Calculations on tetragonal Ga$_2$La$_4$O (space group I4/mmm, no. 139) with r2SCAN meta-GGA yield an energy above hull of 71 meV/atom, a cohesive energy of 4.69 eV/atom, a states at Fermi level of 0.58 per eV per atom, an unenhanced Sommerfeld coefficient of 9.66 mJ/(mol K²) and a density of 6.06 g/cm³. With r2SCAN meta-GGA, we obtain for tetragonal Cu$_9$BaSi$_4$ (space group I4/mcm, no. 140) an energy above hull of 0.0 meV/atom, a cohesive energy of 4.20 eV/atom, a states at Fermi level of 0.16 per eV per atom, an unenhanced Sommerfeld coefficient of 5.3 mJ/(mol K²) and a density of 7.05 g/cm³. Calculations on Sc2CuZn16 (space group R3m) with r2SCAN meta-GGA yield an energy above hull of 9 meV/atom, a cohesive energy of 2.08 eV/atom, a states at Fermi level of 0.28 per eV per atom, an unenhanced Sommerfeld coefficient of 12.5 mJ/(mol K²) and a density of 7.11 g/cm³. Calculations on rhombohedral Ga$_3$RuY$_2$ (space group R-3m, no. 166) with r2SCAN meta-GGA yield an energy above hull of 67 meV/atom, a cohesive energy of 4.49 eV/atom, a states at Fermi level of 0.60 per eV per atom, an unenhanced Sommerfeld coefficient of 8.46 mJ/(mol K²) and a density of 7.29 g/cm³. With r2SCAN meta-GGA, we obtain for trigonal Cu$_2$LaCaSi$_2$ (space group P-3m1, no. 164) an energy above hull of 6 meV/atom, a cohesive energy of 4.42 eV/atom, a states at Fermi level of 0.34 per eV per atom, an unenhanced Sommerfeld coefficient of 4.80 mJ/(mol K²) and a density of 4.84 g/cm³. Calculations on orthorhombic MoV$_{14}$Ta (space group Cmmm, no. 65) with r2SCAN meta-GGA yield an energy above hull of 51 meV/atom, a cohesive energy of 4.95 eV/atom, a states at Fermi level of 1.27 per eV per atom, an unenhanced Sommerfeld coefficient of 48.0 mJ/(mol K²), a density of 7.40 g/cm³ and a formation energy with spin-orbit coupling of -0.010 eV/atom. Calculations on orthorhombic NbTaP (space group Pnma, no. 62) with r2SCAN meta-GGA yield an energy above hull of 57 meV/atom, a cohesive energy of 6.74 eV/atom, a states at Fermi level of 0.50 per eV per atom, an unenhanced Sommerfeld coefficient of 3.54 mJ/(mol K²), a density of 10.69 g/cm³ and a formation energy with spin-orbit coupling of -0.820 eV/atom. With r2SCAN meta-GGA, we obtain for tetragonal AuRhSc$_2$ (space group P4/mmm, no. 123) an energy above hull of 63 meV/atom, a cohesive energy of 5.13 eV/atom, a states at Fermi level of 0.57 per eV per atom, an unenhanced Sommerfeld coefficient of 5.40 mJ/(mol K²), a density of 8.99 g/cm³ and a formation energy with spin-orbit coupling of -0.924 eV/atom. Calculations on Ba2Pd12Bi7 (space group P-3) with r2SCAN meta-GGA yield an energy above hull of 32 meV/atom, a cohesive energy of 3.73 eV/atom, a states at Fermi level of 0.51 per eV per atom, an unenhanced Sommerfeld coefficient of 25.0 mJ/(mol K²), a density of 10.73 g/cm³ and a formation energy with spin-orbit coupling of -0.384 eV/atom. Calculations on SrPtSb (space group I41md) with r²SCAN+rVV10 yield an energy above hull of 0.0 meV/atom, a cohesive energy of 4.69 eV/atom, a states at Fermi level of 0.35 per eV per atom, an unenhanced Sommerfeld coefficient of 2.46 mJ/(mol K²), a density of 8.48 g/cm³ and a formation energy with spin-orbit coupling of -1.036 eV/atom. With r2SCAN meta-GGA, we obtain for orthorhombic AuCuZr$_2$ (space group Pmma, no. 51) an energy above hull of 45 meV/atom, a cohesive energy of 5.02 eV/atom, a states at Fermi level of 0.56 per eV per atom, an unenhanced Sommerfeld coefficient of 5.28 mJ/(mol K²), a density of 9.79 g/cm³ and a formation energy with spin-orbit coupling of -0.363 eV/atom. With r2SCAN meta-GGA, we obtain for Ca3Cu2Ge2 (space group Pbcm) an energy above hull of 25 meV/atom, a cohesive energy of 3.62 eV/atom, a states at Fermi level of 0.09 per eV per atom, an unenhanced Sommerfeld coefficient of 1.40 mJ/(mol K²) and a density of 4.38 g/cm³. With r²SCAN+rVV10, we obtain for monoclinic PtLa$_6$As$_2$Se$_3$ (space group C2/m, no. 12) an energy above hull of 41 meV/atom, a cohesive energy of 5.76 eV/atom, a states at Fermi level of 0.55 per eV per atom, an unenhanced Sommerfeld coefficient of 15.5 mJ/(mol K²), a density of 6.85 g/cm³ and a formation energy with spin-orbit coupling of -1.950 eV/atom. Calculations on monoclinic Cu$_5$RhNi$_2$ (space group C2/m, no. 12) with r2SCAN meta-GGA yield an energy above hull of 66 meV/atom, a cohesive energy of 4.21 eV/atom, a states at Fermi level of 0.94 per eV per atom, an unenhanced Sommerfeld coefficient of 17.76 mJ/(mol K²) and a density of 9.68 g/cm³. With r2SCAN meta-GGA, we obtain for rhombohedral AuTi$_2$C (space group R-3m, no. 166) an energy above hull of 31 meV/atom, a cohesive energy of 5.84 eV/atom, a states at Fermi level of 0.77 per eV per atom, an unenhanced Sommerfeld coefficient of 7.28 mJ/(mol K²), a density of 9.11 g/cm³ and a formation energy with spin-orbit coupling of -0.747 eV/atom. With r2SCAN meta-GGA, we obtain for BaMgIrZn2 (space group P4/mmm) an energy above hull of 32 meV/atom, a cohesive energy of 3.10 eV/atom, a states at Fermi level of 0.53 per eV per atom, an unenhanced Sommerfeld coefficient of 6.30 mJ/(mol K²), a density of 6.67 g/cm³ and a formation energy with spin-orbit coupling of -0.328 eV/atom. Calculations on Sr2MgAu2 (space group Immm) with r2SCAN meta-GGA yield an energy above hull of 38 meV/atom, a cohesive energy of 3.10 eV/atom, a states at Fermi level of 0.45 per eV per atom, an unenhanced Sommerfeld coefficient of 5.30 mJ/(mol K²), a density of 7.09 g/cm³ and a formation energy with spin-orbit coupling of -0.672 eV/atom. Calculations on rhombohedral SnTiTe$_2$ (space group R-3m, no. 166) with r²SCAN+rVV10 yield an energy above hull of 140 meV/atom, a cohesive energy of 3.83 eV/atom, a states at Fermi level of 0.58 per eV per atom, an unenhanced Sommerfeld coefficient of 5.44 mJ/(mol K²), a density of 6.13 g/cm³ and a formation energy with spin-orbit coupling of -0.477 eV/atom. With r²SCAN+rVV10, we obtain for monoclinic Pu$_2$ThRb$_3$Se$_6$ (space group C2/m, no. 12) an energy above hull of 0.0 meV/atom, a cohesive energy of 4.55 eV/atom, a states at Fermi level of 0.74 per eV per atom, an unenhanced Sommerfeld coefficient of 21.0 mJ/(mol K²), a density of 6.22 g/cm³ and a formation energy with spin-orbit coupling of -1.817 eV/atom. Calculations on tetragonal ZnCo$_5$Zr$_2$B$_2$ (space group P4/mbm, no. 127) with r2SCAN meta-GGA yield an energy above hull of 31 meV/atom, a cohesive energy of 5.29 eV/atom, a states at Fermi level of 0.24 per eV per atom, an unenhanced Sommerfeld coefficient of 5.7 mJ/(mol K²) and a density of 8.15 g/cm³. Calculations on monoclinic IrNiLa$_2$ (space group P2$_1$/m, no. 11) with r2SCAN meta-GGA yield an energy above hull of 12 meV/atom, a cohesive energy of 5.47 eV/atom, a states at Fermi level of 0.55 per eV per atom, an unenhanced Sommerfeld coefficient of 5.16 mJ/(mol K²), a density of 9.36 g/cm³ and a formation energy with spin-orbit coupling of -0.546 eV/atom. Calculations on CeAuBi2 (space group P4/nmm) with r²SCAN+rVV10 yield an energy above hull of 30 meV/atom, a cohesive energy of 3.98 eV/atom, a states at Fermi level of 0.46 per eV per atom, an unenhanced Sommerfeld coefficient of 4.32 mJ/(mol K²), a density of 11.66 g/cm³ and a formation energy with spin-orbit coupling of -0.644 eV/atom. With r2SCAN meta-GGA, we obtain for orthorhombic InPtEu (space group Pnma, no. 62) an energy above hull of 0.0 meV/atom, a cohesive energy of 4.39 eV/atom, a states at Fermi level of 0.86 per eV per atom, an unenhanced Sommerfeld coefficient of 6.06 mJ/(mol K²), a density of 10.95 g/cm³ and a formation energy with spin-orbit coupling of -0.952 eV/atom. Calculations on trigonal Pd$_3$YAs$_2$ (space group P-3m1, no. 164) with r2SCAN meta-GGA yield an energy above hull of 80 meV/atom, a cohesive energy of 4.47 eV/atom, a states at Fermi level of 0.49 per eV per atom, an unenhanced Sommerfeld coefficient of 6.84 mJ/(mol K²) and a density of 8.81 g/cm³. With r²SCAN+rVV10, we obtain for InGaBi (space group P21/m) an energy above hull of 97 meV/atom, a cohesive energy of 2.67 eV/atom, a states at Fermi level of 0.42 per eV per atom, an unenhanced Sommerfeld coefficient of 2.97 mJ/(mol K²), a density of 8.50 g/cm³ and a formation energy with spin-orbit coupling of 0.075 eV/atom. Calculations on tetragonal AlAgZr$_2$ (space group P4/mmm, no. 123) with r2SCAN meta-GGA yield an energy above hull of 59 meV/atom, a cohesive energy of 4.74 eV/atom, a states at Fermi level of 0.86 per eV per atom, an unenhanced Sommerfeld coefficient of 8.12 mJ/(mol K²) and a density of 6.80 g/cm³. With r2SCAN meta-GGA, we obtain for MnRh2Ga3 (space group P4/mmm) an energy above hull of 50 meV/atom, a cohesive energy of 4.30 eV/atom, a states at Fermi level of 0.28 per eV per atom, an unenhanced Sommerfeld coefficient of 3.96 mJ/(mol K²) and a density of 9.50 g/cm³. Calculations on La2RhPdAs2O2 (space group P-4m2) with r2SCAN meta-GGA yield an energy above hull of 16 meV/atom, a cohesive energy of 5.70 eV/atom, a states at Fermi level of 0.40 per eV per atom, an unenhanced Sommerfeld coefficient of 7.52 mJ/(mol K²) and a density of 7.48 g/cm³. Calculations on orthorhombic Rh$_4$Sr$_3$As$_4$ (space group Pmmm, no. 47) with r2SCAN meta-GGA yield an energy above hull of 56 meV/atom, a cohesive energy of 4.40 eV/atom, a states at Fermi level of 0.45 per eV per atom, an unenhanced Sommerfeld coefficient of 11.8 mJ/(mol K²) and a density of 7.09 g/cm³. Calculations on orthorhombic Cr$_6$W$_5$Ti (space group Immm, no. 71) with r2SCAN meta-GGA yield an energy above hull of 147 meV/atom, a cohesive energy of 5.35 eV/atom, a states at Fermi level of 0.40 per eV per atom, an unenhanced Sommerfeld coefficient of 11.2 mJ/(mol K²), a density of 12.96 g/cm³ and a formation energy with spin-orbit coupling of 0.113 eV/atom. Experimentally, V3O7 (C2/c) has a density of 3.46 g/cm³ (single crystal, macroscopic density). With r²SCAN+U, we obtain for tetragonal V$_3$O$_7$ (trivanadium heptoxide) (space group I4/mmm, no. 139) an energy above hull of 9 meV/atom, a states at Fermi level of 0.07 per eV per atom, an unenhanced Sommerfeld coefficient of 1.6 mJ/(mol K²) and a density of 3.78 g/cm³. Calculations on cubic Fe$_6$Sc$_{12}$Sb (space group Im-3, no. 204) with r2SCAN meta-GGA yield an energy above hull of 106 meV/atom, a cohesive energy of 4.26 eV/atom, a states at Fermi level of 0.93 per eV per atom, an unenhanced Sommerfeld coefficient of 41.8 mJ/(mol K²), a density of 4.40 g/cm³ and a formation energy with spin-orbit coupling of -0.114 eV/atom.